First-principles data

HSE06 with spin-orbit coupling where it matters, at 300 K run on Pr2TeO6 (space group P212121, #19) (remark: without spin-orbit coupling) finished: density-of-states mass of the electrons in HSE06 = 0.56 mₑ
HSE06 with spin-orbit coupling where it matters, at 300 K run on TeO3 (space group P6322, #182) finished: density-of-states mass of the electrons in HSE06 = 0.26 mₑ